DFT results

Sc2O2Se in I4/mmm, no. 139 by rev-vdW-DF2 -> cell volume 147.2 Å³, number of formula units Z 2
Cu4NBr in P-43m by PBEsol -> unit cell volume (6 atoms) 103.8 Å³, volume per atom 17.29 Å³